Computed values

Formula & Space group & System & observed & Method & Remark & Result \\
\hline
MgCrV(PO$_4$)$_2$F$_2$ & P1, No. 1 & - & - & r2SCAN+U & - & electron density of states mass 4.6 m_e; effective density of conduction states at 300 K 2.5e+20 per cm³; distance to the next conduction band of its spin 1.00 eV; distance to the conduction bottom of the other spin 1.29 eV; hole mass 43 m_e; hole density of states mass 15 m_e \\
SrHOI & C2/m, No. 12 & - & - & DFT-PBEsol & - & bulk modulus 25 GPa \\
LaNb$_3$O$_9$ & P2$_1$/m, No. 11 & p-type conduction & - & HSE06 with spin–orbit coupling & The holes are so heavy that they may hop rather than move in bands, which the calculation assumes & Seebeck coefficient at 300 K (doping 1e+18 per cm³) 770 μV/K; Seebeck coefficient at 300 K (doping 1e+19 per cm³) 572 μV/K; Seebeck coefficient at 300 K (doping 1e+20 per cm³) 373 μV/K \\
Y$_6$P$_3$TeSe$_2$ & C2/m, No. 12 & - & - & DFT-r2SCAN & - & electrons per atom (filled shells, Y 4d) 2.1; electrons per atom (filled shells, P 3p) 4.0; band centre from the Fermi level (filled shells, P 3p) -3.40 eV; electrons per atom (filled shells, Te 5s) 1.6; band centre from the Fermi level (filled shells, Te 5s) -12.60 eV; electrons per atom (filled shells, Te 5p) 4.6 \\
nickel titanate (NiTiO$_3$) & P1, No. 1 & - & NiTiO3 (hexagonal, R-3): density = 5 g/cm³ (298 K) & r2SCAN+U & - & shear modulus 89.9 GPa; Young's modulus 235 GPa; Poisson ratio 0.30; density 5.07 g/cm³; hydrostatic bulk modulus 199 GPa; universal anisotropy index 0.06 \\
YbPdTl & P$\bar{6}$2m, No. 189 & - & - & DFT-r2SCAN & metallic, and in good metals electrons carry most of the heat & bulk over shear modulus 2.82; longitudinal sound speed 3.02 km/s; transverse sound speed 1.48 km/s; mean sound speed 1.66 km/s; Debye temperature 176 K; minimum lattice thermal conductivity 0.42 W/(m K) \\
MgHgS$_2$ & I$\bar{4}$2d, No. 122 & - & - & DFT-HSE06 & - & electronic permittivity 5.20; refractive index 2.28; birefringence 0.019; reflectance below the gap 0.152; electronic polarisability 13.5 Å³ per formula unit \\
RbNaZnTe$_2$ & C2/c, No. 15 & - & - & r2SCAN+rVV10 shifted to the HSE06 gap & - & refractive index at 589 nm (along b) 2.38; refractive index at 589 nm (nearly perpendicular to the bc plane) 2.39; refractive index at 589 nm (at 3° from c) 2.50 \\
MnRuRhAl & F-43m & - & - & DFT-r2SCAN & - & wavelength (dip in reflectance) 440 nm; reflectance (dip in reflectance) 48 % \\
BaAu$_2$SnSe$_3$S & P1, No. 1 & - & - & r2SCAN with spin–orbit coupling & The undoped crystal's own electrons and holes change the coefficient by 10 μV/K or more up to 10¹⁸ per cm³ at 900 K, and the second set's often at heavier doping and lower temperature too. Those values hang on the gap, and on giving electrons and holes the same relaxation time. r2SCAN usually makes a gap too narrow. HSE06 gives these bands a gap of 1.29 eV & undoped Seebeck coefficient with scattering by density of states (600 K) -53 μV/K; undoped Seebeck coefficient with scattering by density of states (900 K) 168 μV/K \\
Al2BiSe4 & No. 126 & (110)-oriented surface & - & r2SCAN+rVV10 & - & surface energy 0.41 J/m² \\
Ba$_2$MgAlTe$_5$ & Cmc2$_1$, No. 36 & - & - & r2SCAN+rVV10 & - & field gradient Vzz (Mg) 0.56 ×10²¹ V/m²; field gradient's asymmetry (Mg) 0.14; quadrupole coupling size (Mg) 2.69 MHz; highest NQR line (Mg) 0.803 MHz; field gradient Vzz (Al) -0.90 ×10²¹ V/m²; field gradient's asymmetry (Al) 0.35 \\
ScCuGa2 & Pnma & - & - & DFT-r2SCAN & - & mean interband ε2 from 800 to 2500 nm 29 \\
YbSn$_3$ & Pm$\bar{3}$m, No. 221 & (111)-oriented surface, top layer YbSn$_3$, then YbSn$_3$ & - & DFT-r2SCAN & - & work function 3.86 eV \\
P-4m2 InGaAs2(100) [zincblende (110)] on F-43m ScNiSb(110) & - & - & - & r2SCAN+rVV10 & - & work of separation 2.08 J/m²; shortest distance across 2.40 Å; interface dipole 0.45 eV \\
KTl2F3 & Immm & - & - & DFT-r2SCAN & - & electron effective mass 0.54 electron masses \\
Ru$_7$Al & Fm$\bar{3}$m, No. 225 & - & - & PET-MAD-S 1.6 (machine-learned potential) & - & formation energy 0.05 eV per atom \\
Mo10WTiTa4 & No. 65 & - & - & DFT-PBEsol & - & longitudinal speed of sound in a polycrystal 5.620 km/s; transverse speed of sound in a polycrystal 2.904 km/s; elastic Debye temperature 385.5 K \\
Cu$_2$HgGeSeS$_3$ & Cm, No. 8 & $\mathrm{F_{S}}$ center, Wyckoff position 4b at (0.35, 0.28, 0.22), most favourable chemical potential limit for the defect & - & r2SCAN with HSE06 band edges & - & formation energy with Fermi level in mid gap 0.91 eV \\
CaZnSbF & P4/nmm, No. 129 & (101)-oriented surface, top layer Ca, then ZnF, from the bulk band edges & - & DFT-HSE06 & - & surface electron affinity 2.25 eV \\
C18H22CuN4O6 & P-1 & - & - & r2SCAN+rVV10 & - & volume 9.1 Å³ per atom \\
strontium dodecahydro-closo-dodecaborate (SrB$_{12}$H$_{12}$) & P31c, No. 159 & - & - & DFT-r2SCAN & - & nearest neighbours (B–H) 1.19 Å; nearest neighbours (Sr–H) 2.57 Å \\
CrPSe$_4$ & C2/m, No. 12 & - & - & r2SCAN+rVV10 shifted to the HSE06 gap & - & calculated onset above band gap 0.33 eV; onset of direct absorption at 10 per μm 2.21 eV; direct absorption at 589 nm 5.8 per μm; efficiency of an ideal solar cell 0.5 μm thick by direct absorption 23.5 % \\
Sn$_5$(BF$_4$)F$_9$ & P2$_1$/c, No. 14 & $\mathrm{H_{i}}$ center, under the most favorable growth conditions for the defect & - & r2SCAN+rVV10 with HSE06 band edges & - & formation energy with Fermi level at valence band top (charge +1) -1.03 eV; formation energy with Fermi level at valence band top (charge 0) 2.43 eV; formation energy with Fermi level at valence band top (charge -1) 4.44 eV \\